Computed values

α-ThSi2-type LaSi2 (I41/amd), on the lattice of SrSi2; DFT-PBEsol; c-axis resistivity–mean free path product 14.70 10⁻¹⁶ Ω m²
tetragonal Ti<sub>3</sub>CN<sub>2</sub> (#139), on the lattice of Zr3CN2; DFT-PBEsol; c-axis resistivity–mean free path product 24.96 10⁻¹⁶ Ω m²
trigonal Ni<sub>2</sub>Ga<sub>3</sub> (#164); DFT-PBEsol; c-axis resistivity–mean free path product 17.48 10⁻¹⁶ Ω m²
CsCl-type CuPd, -2.4% biaxial strain in the (001) plane; DFT-PBE; c-axis resistivity–mean free path product 10.33 10⁻¹⁶ Ω m²; E<sub>strained</sub> − E<sub>unstrained</sub> 3.459 meV per atom; mean in-plane stress σ<sub>∥</sub> (positive = tensile) -1.265 GPa
hexagonal AgLiGe (#186), on the lattice of LiGaGe; DFT-r2SCAN; c-axis resistivity–mean free path product 8.816 10⁻¹⁶ Ω m²
AlB2-type HfB<sub>2</sub>; DFT-PBEsol; c-axis resistivity–mean free path product 24.54 10⁻¹⁶ Ω m²
tetragonal VTi<sub>2</sub>CN<sub>2</sub> (#107); DFT-r2SCAN; c-axis resistivity–mean free path product 20.31 10⁻¹⁶ Ω m²
trigonal Ga<sub>3</sub>Pt<sub>2</sub> (#164), +1.5% biaxial strain in the (0001) plane, other dimensions held; DFT-PBEsol; c-axis resistivity–mean free path product 23.58 10⁻¹⁶ Ω m²; E<sub>strained</sub> − E<sub>unstrained</sub> 6.513 meV per atom; mean in-plane stress σ<sub>∥</sub> (positive = tensile) 4.218 GPa
tetragonal InCuAg<sub>2</sub> (#119), on the lattice of Ag2CuAl; DFT-r2SCAN; c-axis resistivity–mean free path product 9.213 10⁻¹⁶ Ω m²
rhombohedral SnAg<sub>2</sub> (#166); DFT-r2SCAN; c-axis resistivity–mean free path product 13.25 10⁻¹⁶ Ω m²
tetragonal Ru<sub>3</sub>TaTi<sub>2</sub> (#123); DFT-PBEsol; c-axis resistivity–mean free path product 15.95 10⁻¹⁶ Ω m²; polycrystalline Poisson's ratio ν (Hill average) 0.318; polycrystalline longitudinal sound velocity 5.860 km s⁻¹; transverse elastic wave velocity in the polycrystal 3.027 km s⁻¹; Debye temperature from elastic constants 413.1 K
hcp Zr; DFT-r2SCAN; c-axis resistivity–mean free path product 11.77 10⁻¹⁶ Ω m²
hcp Mg; DFT-PBEsol; c-axis resistivity–mean free path product 8.812 10⁻¹⁶ Ω m²
hexagonal Pt<sub>5</sub>La (#191); DFT-PBEsol; c-axis resistivity–mean free path product 7.131 10⁻¹⁶ Ω m²
B2 ZrRu (Pm-3m), +3% biaxial strain in the (001) plane, other dimensions held; DFT-PBE; c-axis resistivity–mean free path product 19.02 10⁻¹⁶ Ω m²; E<sub>strained</sub> − E<sub>unstrained</sub> 38.92 meV per atom; mean in-plane stress σ<sub>∥</sub> (positive = tensile) 11.43 GPa
Ta2Si (I4/mcm); DFT-PBEsol; c-axis resistivity–mean free path product 15.89 10⁻¹⁶ Ω m²
face-centered cubic Ag, +1.5% biaxial strain in the (001) plane, other dimensions held; DFT-PBEsol; c-axis resistivity–mean free path product 8.513 10⁻¹⁶ Ω m²; E<sub>strained</sub> − E<sub>unstrained</sub> 5.194 meV per atom; mean in-plane stress σ<sub>∥</sub> (positive = tensile) 3.225 GPa
D022 Al<sub>3</sub>Nb (#139); DFT-PBEsol; c-axis resistivity–mean free path product 60.71 10⁻¹⁶ Ω m²
IrPt (R-3m), 1 + 1 superlattice; DFT-r2SCAN; c-axis resistivity–mean free path product 3.993 10⁻¹⁶ Ω m²
tetragonal AlMgSi (#129); DFT-PBEsol; c-axis resistivity–mean free path product 16.77 10⁻¹⁶ Ω m²
tetragonal Pd<sub>2</sub>YSi<sub>2</sub> (#139); DFT-r2SCAN; c-axis resistivity–mean free path product 7.588 10⁻¹⁶ Ω m²
rock-salt ScAs (Fm-3m), +2% biaxial strain in the (001) plane, other dimensions held; DFT-r2SCAN; c-axis resistivity–mean free path product 56.95 10⁻¹⁶ Ω m²; E<sub>strained</sub> − E<sub>unstrained</sub> 11.49 meV per atom; mean in-plane stress σ<sub>∥</sub> (positive = tensile) 4.232 GPa
hexagonal VNb<sub>2</sub>CN<sub>2</sub> (#187); DFT-r2SCAN; c-axis resistivity–mean free path product 73.17 10⁻¹⁶ Ω m²
tetragonal TiHfN<sub>2</sub> (#123), 1 + 1 superlattice; DFT-PBEsol; c-axis resistivity–mean free path product 6.229 10⁻¹⁶ Ω m²
Cu3Au-type Cu<sub>3</sub>Pd, +0.8% biaxial strain in the (001) plane; DFT-r2SCAN; c-axis resistivity–mean free path product 8.120 10⁻¹⁶ Ω m²; E<sub>strained</sub> − E<sub>unstrained</sub> 0.741 meV per atom; mean in-plane stress σ<sub>∥</sub> (positive = tensile) 1.161 GPa
HfTaVC2 (R3m); DFT-r2SCAN; c-axis resistivity–mean free path product 22.67 10⁻¹⁶ Ω m²
tetragonal Mo<sub>3</sub>Ta (#123), on the lattice of WMo3; DFT-PBEsol; c-axis resistivity–mean free path product 6.934 10⁻¹⁶ Ω m²